Calculated properties

Compound & Space group & Theory & Result \\
\hline
Pd3Si4 & C2/m & PBEsol+DMFT & Sommerfeld coefficient 5.096 mJ/(mol K²) \\
NiPdS$_2$ & #115 & DFT (r2SCAN) & E$_{hull}$ 42 meV atom⁻¹; cohesive energy per atom 4.11 eV/atom; Fermi-level density of states 0.12 per eV per atom; bare Sommerfeld coefficient 1.16 mJ/(mol K²); mass density 5.55 g/cm^3 \\